At the r²SCAN+rVV10 with HSE06 band edges level, the InBO₃(101̄4)/SiO₂(100) (I4̄2d) heterojunction shows a valence offset (film less substrate) of 0.54 eV and a conduction offset (film less substrate) of -2.52 eV.